DFT results

When CoZnGa4 (Ibam) is calculated with r2SCAN, the worst-axis resistivity scaling figure of merit ρ_0 × λ is 32.2 ×10⁻¹⁶ Ω m². When Ti5MoIr4 (P4/mmm) is calculated with r2SCAN, the worst-axis resistivity scaling figure of merit ρ_0 × λ is 40.5 ×10⁻¹⁶ Ω m². We ran r2SCAN on Hf2Zr3Co2 (C2/m) and found that its worst-axis resistivity scaling figure of merit ρ_0 × λ is 28.8 ×10⁻¹⁶ Ω m². We ran r2SCAN on La2MgZn (P4/mmm) and found that its worst-axis resistivity scaling figure of merit ρ_0 × λ is 21.2 ×10⁻¹⁶ Ω m². We ran r2SCAN on VCoAl5 (P4/mmm) and found that its worst-axis resistivity scaling figure of merit ρ_0 × λ is 25.2 ×10⁻¹⁶ Ω m². We ran r2SCAN on SrIr5Zn7 (Imm2) and found that its worst-axis resistivity scaling figure of merit ρ_0 × λ is 39.4 ×10⁻¹⁶ Ω m². We ran r2SCAN on La2Mg16Bi (R3m) and found that its worst-axis resistivity scaling figure of merit ρ_0 × λ is 35.2 ×10⁻¹⁶ Ω m². When Sr2AuZn4Si3 (P-4m2) is calculated with r2SCAN, the worst-axis resistivity scaling figure of merit ρ_0 × λ is 51.0 ×10⁻¹⁶ Ω m². We ran r2SCAN on Ca6Zn2Al (Immm) and found that its worst-axis resistivity scaling figure of merit ρ_0 × λ is 47.2 ×10⁻¹⁶ Ω m² and its transport spin polarisation is 17 %. We ran r2SCAN on Zr3IrAl3Si2 (P-62m) and found that its worst-axis resistivity scaling figure of merit ρ_0 × λ is 39.0 ×10⁻¹⁶ Ω m². When Rh2PtGe4 (C2/m) is calculated with r2SCAN, the worst-axis resistivity scaling figure of merit ρ_0 × λ is 29.2 ×10⁻¹⁶ Ω m². We ran r2SCAN on Rh2SnAs (P21/m) and found that its worst-axis resistivity scaling figure of merit ρ_0 × λ is 56.8 ×10⁻¹⁶ Ω m².